crystal	symmetry	system	theory	remark	result	observed
Ni3Ge4	R-3m	on the lattice of Ir3Ge4	PBEsol+DMFT	-	Sommerfeld coefficient γ 10.892 mJ/(mol K²)	-
La5Bi3Al8O24	R3	-	a learned potential, harmonic, on a structure that the potential relaxed and DFT didn't	-	ω_upper/ω_lower of the lowest phonon gap (MLIP, 1 if none) 1.02; zero-point vibrational energy (ZPVE) from a machine-learning interatomic potential 70.1 meV per atom; MLIP vibrational entropy S_vib at 298 K 740 J/(mol K)	-
orthorhombic cesium lead bromide (CsPbBr3)	Pnma	-	r2SCAN+rVV10	-	constant-volume heat capacity at 50 K 91.0 J/(mol K); constant-volume heat capacity at 100 K 113.5 J/(mol K); constant-volume heat capacity at 200 K 121.5 J/(mol K); constant-volume heat capacity at 298 K 123.5 J/(mol K); constant-volume heat capacity at 600 K 124.5 J/(mol K); constant-volume heat capacity at 1000 K 124.5 J/(mol K)	-
NbAl2C2	R-3m	-	PBEsol+DMFT	-	Sommerfeld coefficient γ 3.185 mJ/(mol K²)	-
h-MnScO3	-	-	r2SCAN+U	-	equilibrium volume at room temperature 11.12 Å³/atom; crystal density (300 K) 4.42 g/cm³; static bulk modulus B_0 186 GPa; bulk modulus K at T = 0 K 181 GPa; bulk modulus K at room temperature 179 GPa; isobaric heat capacity at room temperature 95.5 J/(mol K)	density = 4.48 g/cm³ (hexagonal, LuMnO3 type, X-ray)
TiV2Ga2	P4/mbm	-	DFT (r2SCAN)	-	distance to the convex hull 99 meV per atom; cohesive energy per atom 4.23 eV per atom; DOS at E_F 0.49 per eV per atom; Sommerfeld constant without mass enhancement 5.75 mJ/(mol K²); crystallographic density D_x 6.36 g/cm³	-
FeTaTe5	Cmcm	-	r2SCAN+rVV10	-	distance to the convex hull 30 meV per atom; cohesive energy per atom 3.90 eV per atom; DOS at E_F 0.36 per eV per atom; Sommerfeld constant without mass enhancement 5.88 mJ/(mol K²); crystallographic density D_x 7.69 g/cm³; heat of formation with spin-orbit effects included -0.210 eV per atom	-
ScInAl2N4	P2/m	-	PET-OMAD-S (machine-learned potential)	-	minimum optical phonon frequency ω_min at the Γ point (imaginary modes negative) 150.4 cm-1; mean coefficient of linear thermal expansion at room temperature 8.465 ppm/K; mean Gruneisen parameter ⟨γ⟩ (300 K) 1.829; isobaric heat capacity at room temperature 151.20 J/(mol K); entropy at 298.15 K 124.96 J/(mol K)	-
anorpiment (As2S3)	P-1	-	r2SCAN+rVV10	-	vibrational entropy S_vib at T = 50 K 24.5 J/(mol K); vibrational entropy S_vib at T = 100 K 60.0 J/(mol K); vibrational entropy S_vib at T = 200 K 119.0 J/(mol K); vibrational entropy S_vib at T = 298 K 161.5 J/(mol K); vibrational entropy S_vib at T = 600 K 244.0 J/(mol K); vibrational entropy S_vib at T = 1000 K 306.5 J/(mol K)	As2S3 (orpiment, P21/c): standard entropy = 163.6 J/(mol K) (298.15 K)
Au14InAl	Amm2	-	DFT (r2SCAN)	-	distance to the convex hull 31 meV per atom; cohesive energy per atom 3.44 eV per atom; DOS at E_F 0.29 per eV per atom; Sommerfeld constant without mass enhancement 10.9 mJ/(mol K²); crystallographic density D_x 17.06 g/cm³; heat of formation with spin-orbit effects included -0.073 eV per atom	-
AgRuF6	P-31c	-	DFT (r2SCAN)	-	vibrational entropy S_vib at T = 50 K 43.2 J/(mol K); vibrational entropy S_vib at T = 100 K 93.6 J/(mol K); vibrational entropy S_vib at T = 200 K 176.8 J/(mol K); vibrational entropy S_vib at T = 298 K 238.4 J/(mol K); vibrational entropy S_vib at T = 600 K 364.0 J/(mol K); vibrational entropy S_vib at T = 1000 K 462.4 J/(mol K)	-
Na2SO4	Cmcm	-	DFT (r2SCAN)	-	constant-volume heat capacity at 50 K 30.1 J/(mol K); constant-volume heat capacity at 100 K 67.2 J/(mol K); constant-volume heat capacity at 200 K 102.9 J/(mol K); constant-volume heat capacity at 298 K 123.2 J/(mol K); constant-volume heat capacity at 600 K 153.3 J/(mol K); constant-volume heat capacity at 1000 K 165.9 J/(mol K)	heat capacity = 30.9 cal/(mol K) (III, 298.15 K, metastable phase)
Ti3Al2	C2/m	-	PBEsol+DMFT	-	Sommerfeld coefficient γ 17.475 mJ/(mol K²)	-
Mn2W5	C2/m	on the lattice of V2W5	PBEsol+DMFT	-	Sommerfeld coefficient γ 46.732 mJ/(mol K²)	-
Ti3TaC4	Pm-3m	-	DFT (r2SCAN)	-	vibrational entropy S_vib at T = 50 K 3.2 J/(mol K); vibrational entropy S_vib at T = 100 K 20.0 J/(mol K); vibrational entropy S_vib at T = 200 K 68.0 J/(mol K); vibrational entropy S_vib at T = 298 K 116.0 J/(mol K); vibrational entropy S_vib at T = 600 K 229.6 J/(mol K); vibrational entropy S_vib at T = 1000 K 324.8 J/(mol K)	-
VMn2Si	P4/mmm	+3% biaxial strain in the (001) plane, other dimensions held	PBEsol+DMFT	-	Sommerfeld coefficient γ 14.700 mJ/(mol K²)	-
NiPtP	Pmn21	-	DFT (r2SCAN)	-	distance to the convex hull 69 meV per atom; cohesive energy per atom 5.02 eV per atom; DOS at E_F 0.37 per eV per atom; Sommerfeld constant without mass enhancement 2.64 mJ/(mol K²); crystallographic density D_x 11.67 g/cm³; heat of formation with spin-orbit effects included -0.429 eV per atom	-
CdBe4Te5	I-4m2	-	r2SCAN+rVV10, harmonic, at constant volume	-	C_v (r2SCAN, harmonic, T = 298 K) 215 J/(mol K)	-
Ni7Cu2	P-31m	-	PBEsol+DMFT	-	Sommerfeld coefficient γ 131.40 mJ/(mol K²)	-
CsHoCdTe3	Cmcm	-	r2SCAN+rVV10	-	constant-volume heat capacity at 50 K 90.0 J/(mol K); constant-volume heat capacity at 100 K 128.4 J/(mol K); constant-volume heat capacity at 200 K 144.0 J/(mol K); constant-volume heat capacity at 298 K 147.0 J/(mol K); constant-volume heat capacity at 600 K 148.8 J/(mol K); constant-volume heat capacity at 1000 K 149.4 J/(mol K)	-
UGeSe	I4/mmm	-	DFT (r2SCAN)	-	distance to the convex hull 9 meV per atom; cohesive energy per atom 5.03 eV per atom; DOS at E_F 0.87 per eV per atom; Sommerfeld constant without mass enhancement 6.15 mJ/(mol K²); crystallographic density D_x 9.54 g/cm³; heat of formation with spin-orbit effects included -1.076 eV per atom	UGeSe (tetragonal, P4/nmm): density = 9.86 g/cm³ (calculated from X-ray lattice parameters)
TaRh3	P63/mmc	(0001) surface, 8.8 Å film	PBEsol+DMFT	-	Sommerfeld coefficient γ 17.124 mJ/(mol K²)	-
RuCrIr6	P4/mmm	-	PBEsol+DMFT	not the ground state	Sommerfeld coefficient γ 26.664 mJ/(mol K²)	-
Sr2Au5Ga4	Fmmm	-	DFT (r2SCAN)	-	distance to the convex hull 89 meV per atom; cohesive energy per atom 3.43 eV per atom; DOS at E_F 0.39 per eV per atom; Sommerfeld constant without mass enhancement 10.0 mJ/(mol K²); crystallographic density D_x 9.97 g/cm³; heat of formation with spin-orbit effects included -0.530 eV per atom	-